Computed values

When CuScOSe in P4/nmm is calculated with r²SCAN, the Cu-site Vzz is -0.75 ×10²¹ V/m², the copper electric field gradient (EFG) asymmetry parameter is 0.00, the Cu NQCC (absolute value) is 3.97 MHz, the highest ν_NQR(Cu) is 1.98 MHz, the Sc-site Vzz is 4.35 ×10²¹ V/m² and the scandium electric field gradient (EFG) asymmetry parameter is 0.00. When RbGeBr3 in Pna21 is calculated with r2SCAN+rVV10, the Rb-site Vzz is 0.75 ×10²¹ V/m², the rubidium electric field gradient (EFG) asymmetry parameter is 0.81, the Rb NQCC (absolute value) is 2.41 MHz, the highest ν_NQR(Rb) is 1.33 MHz, the Ge-site Vzz is -4.08 ×10²¹ V/m² and the germanium electric field gradient (EFG) asymmetry parameter is 0.30. When Ba3Pt4Zn4 in I-43m is calculated with r²SCAN, the Ba-site Vzz is -13.2 ×10²¹ V/m², the barium electric field gradient (EFG) asymmetry parameter is 0.00, the Ba NQCC (absolute value) is 75.1 MHz, the highest ν_NQR(Ba) is 37.5 MHz, the Zn-site Vzz is -1.75 ×10²¹ V/m² and the zinc electric field gradient (EFG) asymmetry parameter is 0.00. We ran r²SCAN on CaTi2Rh3 in P4/mmm and found that its Ca-site Vzz is -4.65 ×10²¹ V/m², its calcium electric field gradient (EFG) asymmetry parameter is 0.00, its Ca NQCC (absolute value) is 4.59 MHz, its highest ν_NQR(Ca) is 0.984 MHz, its Ti-site Vzz is 0.33 ×10²¹ V/m² and its titanium electric field gradient (EFG) asymmetry parameter is 0.00. When Hf5Nb in P-62m is calculated with r²SCAN, the Nb-site Vzz is 2.85 ×10²¹ V/m², the niobium electric field gradient (EFG) asymmetry parameter is 0.00, the Nb NQCC (absolute value) is 22.1 MHz and the highest ν_NQR(Nb) is 3.68 MHz. When FeCoRhIr in Pmmm is calculated with r²SCAN, the Rh-site Vzz is 4.11 ×10²¹ V/m² and the rhodium electric field gradient (EFG) asymmetry parameter is 0.35. We ran r²SCAN on Y3ZnIn2 in P-3m1 and found that its Zn-site Vzz is 0.17 ×10²¹ V/m², its zinc electric field gradient (EFG) asymmetry parameter is 0.00, its Zn NQCC (absolute value) is 0.487 MHz and its highest ν_NQR(Zn) is 0.146 MHz. We ran r2SCAN+rVV10 on Ge3TeSe2 in Cmc21 and found that its Te-site Vzz is -9.96 ×10²¹ V/m², its tellurium electric field gradient (EFG) asymmetry parameter is 0.37, its Se-site Vzz is -7.32 ×10²¹ V/m² and its selenium electric field gradient (EFG) asymmetry parameter is 0.37. When CaHg3 in P63/mmc is calculated with r²SCAN, the Ca-site Vzz is 0.01 ×10²¹ V/m². When BaPd6In4 in P-6m2 is calculated with r²SCAN, the Ba-site Vzz is -2.82 ×10²¹ V/m², the barium electric field gradient (EFG) asymmetry parameter is 0.00, the Ba NQCC (absolute value) is 16.1 MHz and the highest ν_NQR(Ba) is 8.04 MHz. When TlZnInCl6 in P312 is calculated with r2SCAN+rVV10, the Tl-site Vzz is -5.84 ×10²¹ V/m², the thallium electric field gradient (EFG) asymmetry parameter is 0.00, the Zn-site Vzz is -0.043 ×10²¹ V/m², the zinc electric field gradient (EFG) asymmetry parameter is 0.00, the Zn NQCC (absolute value) is 0.127 MHz and the highest ν_NQR(Zn) is 0.038 MHz. When CdTcO4Br in C2/m is calculated with r²SCAN, the Cd-site Vzz is 5.43 ×10²¹ V/m², the cadmium electric field gradient (EFG) asymmetry parameter is 0.25, the Tc-site Vzz is 0.68 ×10²¹ V/m², the technetium electric field gradient (EFG) asymmetry parameter is 0.42, the Tc NQCC (absolute value) is 2.11 MHz and the highest ν_NQR(Tc) is 0.346 MHz.